Calculated properties

At the r2SCAN+rVV10 level, the (11-20) surface of Bi4Se3S3 [R3m] shows a surface energy of 0.57 J/m². At the PET-MAD-S 1.6 (machine-learned potential) level, a (100)-oriented Ag2 Al1 surface [C2/c, monoclinic] (film thickness 10.6 Å) shows a surface energy of 1.12 J/m². At the vdW-DF-cx level, a (112̄0)-oriented Au1 Cu1 Pt2 surface [P6₃/mmc, hexagonal] (film thickness 6.9 Å) (remark: doubtful: it includes the strain energy of another functional's geometry) shows a surface energy of 2.32 J/m². According to PBEsol, the (111) surface of TbTl3 [Pm-3m] (5.4 Å film) (remark: not the ground state) has a surface energy of 0.69 J/m². At the r2SCAN level, the (001) surface of YGeTe3 [P21/m] shows a surface energy of 0.05 J/m². According to r2SCAN, a (100)-oriented Ag2 Be1 S4 Si1 surface [I4̄, tetragonal] has a surface energy of 0.61 J/m². According to r2SCAN, a (101̄0)-oriented Al1 Nb6 Ta1 surface [R3̄m, rhombohedral] has a surface energy of 2.54 J/m². According to r2SCAN, a (202̄1)-oriented C1 Zn1 Zr2 surface [P6₃/mmc, hexagonal] has a surface energy of 1.55 J/m². At the r2SCAN+U+rVV10 level, a (101̄1)-oriented Br9 K3 Mo2 surface [P6₃/m, hexagonal] (terminated by Br over K) shows a surface energy of 0.20 J/m². At the PBEsol level, a (110)-oriented Ni1 Ti2 surface [Cmcm, orthorhombic] (film thickness 8.5 Å) shows a surface energy of 2.30 J/m². According to r2SCAN, a (202̄1)-oriented Al3 Ir2 Ni1 Y3 surface [P6̄2m, hexagonal] (without spin polarization) has a surface energy of 1.50 J/m². According to r2SCAN, a (101̄)-oriented F2 O9 Pb2 Ti4 surface [C2/m, monoclinic] (terminated by Pb over O) has a surface energy of 0.71 J/m². At the r2SCAN level, a (310)-oriented Cd2 Mg1 O3 surface [Cmc2₁, orthorhombic] (terminated by O over MgCd₂O₂) shows a surface energy of 1.09 J/m². At the r2SCAN level, a (101̄1) slab of Be₃(PO₄)₂ (beryllium orthophosphate) [R3, rhombohedral] (remark: may be polar) shows a surface energy of 1.20 J/m². At the r2SCAN level, a (111)-oriented Ni1 Si2 Tm1 surface [Cmcm, orthorhombic] (without spin polarization) shows a surface energy of 1.61 J/m². At the PBEsol level, a (213̄1)-oriented Ag1 Li2 surface [P6/mmm, hexagonal] (remark: perhaps lowered by a distortion) shows a surface energy of 0.72 J/m². At the r2SCAN+rVV10 level, the (102) surface of Ag2InGaTe4 [I-4] shows a surface energy of 0.43 J/m². According to PBEsol, a (100)-oriented La1 Mg1 Pd1 Si2 surface [I4̄m2, tetragonal] (film thickness 12.5 Å) has a surface energy of 1.50 J/m². According to r2SCAN, a (110)-oriented Ca5 In1 Pd2 surface [I4/mcm, tetragonal] (terminated by a half layer of Ca₄Pd₂ over Pd) has a surface energy of 0.82 J/m². According to r2SCAN, the (121) surface of GdAlO3 perovskite [Pnma] has a surface energy of 1.58 J/m². At the r2SCAN+rVV10 level, a (100)-oriented Ba4 Pt1 surface [P2/m, monoclinic] (terminated by Ba over Ba and Pt) shows a surface energy of 0.32 J/m². According to r2SCAN, a (111)-oriented Cs1 K2 P1 surface [Fm3̄m, cubic] (remark: may be polar) has a surface energy of 0.30 J/m². At the r2SCAN level, a (100)-oriented Ge1 O4 Pd1 surface [I4₁md, tetragonal] shows a surface energy of 1.21 J/m². According to r2SCAN, a (112̄2)-oriented Re1 Si2 W1 surface [P6̄m2, hexagonal] has a surface energy of 2.67 J/m². According to HSE06, a (010)-oriented C4 Si3 Ti1 surface [Cm, monoclinic] (film thickness 4.7 Å) has a surface energy of 2.47 J/m². According to r2SCAN, the (112) surface of Cu3SbSe4 [I-42m] has a surface energy of 0.31 J/m². At the r2SCAN+rVV10 level, a (101̄)-oriented Al1 Rb6 Sb3 surface [P2₁/m, monoclinic] shows a surface energy of 0.26 J/m². At the r2SCAN+rVV10 level, a (001) slab of MgB₄ (magnesium tetraboride) [Pnma, orthorhombic] shows a surface energy of 2.66 J/m². According to r2SCAN+rVV10, the (201) surface of BaGa2Sb2 [Pnma] (ending in Sb over Ba and Ga) has a surface energy of 0.73 J/m². According to r2SCAN+rVV10, a (310)-oriented Ga3 Gd1 Ru1 surface [Pm3̄m, cubic] has a surface energy of 1.78 J/m². At the r2SCAN level, the (100) surface of YMg5Rh [Cmcm] (ending in YMg5Rh over YMg5Rh) shows a surface energy of 1.02 J/m². At the r2SCAN level, the (210) surface of ZrMoSi [Pnma] shows a surface energy of 2.24 J/m².